We ran r2SCAN+U on Ag$_{2}$FeO$_{4}$Sc (P$\bar{3}$m1, trigonal) (at 300 kelvin) and found that its lattice thermal conductivity (a) is 17 W/(m K), its lattice thermal conductivity (b) is 17 W/(m K) and its lattice thermal conductivity (c) is 24 W/(m K). We ran r2SCAN+U on Cr$_{3}$CuO$_{8}$ (C2/m, monoclinic) (at 600 kelvin) and found that its lattice thermal conductivity is 2.0 W/(m K), its isotopically pure lattice thermal conductivity is 2.0 W/(m K), its lattice thermal conductivity in 100 nm grains is 1.9 W/(m K), its lattice thermal diffusivity is 0.63 mm²/s, its isochoric heat capacity is 3.20 MJ/(m³ K) and its heat capacity weighted anharmonic linewidth percent of frequency is 6.0.